Task: estimate the r2SCAN meta-GGA result for the ordered In0.75Ga0.25P (102) surface (I-42m).
Answer: surface ionization energy 5.4 eV

Task: estimate the r2SCAN meta-GGA result for Gd2AgSi3 (Imm2).
Answer: n(Si 3p) per atom summed over filled states 3.0 and band center ε_3p − EF of occupied Si states -3.57 eV

Task: estimate the r2SCAN meta-GGA result for Mg4Pd2PtAu (R-3m) (remark: metallic, and in good metals electrons carry most of the heat).
Answer: Pugh's ductility index (B/G) 3.98, longitudinal wave speed cL 3.98 km/s, transverse sound velocity 1.73 km/s, average sound speed v_avg 1.95 km/s, Debye temperature 230 K and minimal lattice thermal conductivity (k_min) 0.65 W/(m K)

Q: What does r2SCAN+rVV10 with HSE06 band edges give for V_Se in Ba2GeTe2Se2 (P2_1/m) (in the growth environment that most promotes this defect) (remark: further charges may be stable)?
A: The formation energy in the +2 charge state with the Fermi level at the valence band maximum is 0.34 eV, the formation energy in the +1 charge state with the Fermi level at the valence band maximum is 0.82 eV and the formation energy in the 0 charge state with the Fermi level at the valence band maximum is 0.93 eV.